First-principles data

[hybrid DFT (HSE06)] CdHgSe2 (space group I-42d): conventional cell volume = 467.8 Å³, number of atoms in the cell = 16
[DFT (r2SCAN)] KLiSn4Cl10 (space group I422): volume of the unit cell = 862.1 Å³, number of formula units Z = 2
[r²SCAN+D3(BJ)] In5Ga3Se8 (space group P3m1): unit cell volume = 441.4 Å³, number of formula units Z = 1
[DFT (r2SCAN)] MgZn2-type CaCd2: unit cell volume = 299.2 Å³, number of atoms in the cell = 12, volume per atom = 24.93 Å³
[PET-OMAD-S (machine-learned potential)] Sc3AlN4 (space group Cmmm): cell volume (16 atoms) = 167.7 Å³, volume per atom = 10.48 Å³
[r²SCAN+U+rVV10] CuSiF6·4H2O (space group P21/c): cell volume V = 335.2 Å³, number of atoms in the cell = 40, volume per atom = 8.380 Å³
[r²SCAN+rVV10] Tl13Sb5O2 (space group P-1): unit cell volume = 1155 Å³, number of formula units Z = 2
[DFT (r2SCAN)] LuGaO (space group Pc): cell volume V (72 atoms) = 1147 Å³, volume per atom = 15.93 Å³
[MACE-MPA-0 (machine-learned potential)] BaYLiS3 (space group P21/m): unit cell volume (12 atoms) = 302.0 Å³
[DFT (r2SCAN)] Sc2TiRh5B2 (space group P4/mbm): unit cell volume = 267.6 Å³, number of atoms in the cell = 20
[MACE-MPA-0 (machine-learned potential)] CrPt4Pd (space group Pmmm): unit cell volume (Z = 1) = 90.53 Å³
[DFT (r2SCAN)] YLuAu6 (space group Pmm2): unit cell volume = 155.4 Å³, number of formula units Z = 1